| compound | symmetry | theory | remark | result |
|---|---|---|---|---|
| Cd₃ZnS₃Te | Pm | DFT-r2SCAN | - | unit cell volume 208.7 Å³; number of formula units Z 1 |
| LaYTaNbO₈ | C2 | MACE-MPA-0 (machine-learned potential) | - | unit cell volume (Z = 2) 323.0 Å³; volume per atom 13.46 Å³ |
| TaSiC₂ | P6₃mc | DFT-PBEsol | - | unit cell volume (8 atoms) 97.38 Å³ |
| Zr₄NiGe | P4/mcc | DFT-r2SCAN | - | unit cell volume 232.1 Å³; number of atoms in the cell 12 |
| NaCl-type ZrAs | - | DFT-r2SCAN | - | unit cell volume (8 atoms) 162.7 Å³ |
| Pb₄CdS₄Te | I4/m | DFT-PBEsol | - | unit cell volume (20 atoms) 521.5 Å³ |
| Mg₄SiGe | R3̄m | DFT (LDA) | - | unit cell volume (hexagonal axes) 369.4 Å³; number of formula units Z 3; volume per atom 20.52 Å³ |
| MnRh₂Pd₆ | C2/m | SevenNet-0 (machine-learned potential) | not the ground state | unit cell volume (18 atoms) 269.4 Å³ |
| TiAl2 | Pmmn | MACE-MPA-0 (machine-learned potential) | - | unit cell volume (Z = 2) 98.37 Å³; volume per atom 16.39 Å³ |
| AlSiO₃ | P3̄1m | MACE-MPA-0 (machine-learned potential) | - | unit cell volume (10 atoms) 115.4 Å³ |
| Mg6PtGa2 | P-62m | r2SCAN+D3(BJ) | - | unit cell volume (Z = 1) 167.9 Å³; volume per atom 18.66 Å³ |
| Fe₂CoAl₂Ga₂ | Fmmm | DFT-r2SCAN | - | unit cell volume (Z = 4) 358.1 Å³ |
| ordered Hf₀.₅Zr₀.₅O₂ | Pc | DFT-PBEsol | - | unit cell volume (12 atoms) 133.4 Å³ |
| BaSr₂CaS₄ | Cmmm | PBEsol+D3 | - | unit cell volume 422.7 Å³; number of formula units Z 2; volume per atom 26.42 Å³ |
| TlTaO4 | P2/c | DFT-PBEsol | - | unit cell volume 154.2 Å³; number of formula units Z 2 |
| ZrVSe₄ | Pc | SevenNet-l3i5 (machine-learned potential) | doubtful: it relaxed to a cell whose proportions differ from the given one's by over 8% | unit cell volume 256.5 Å³; number of atoms in the cell 12; volume per atom 21.38 Å³ |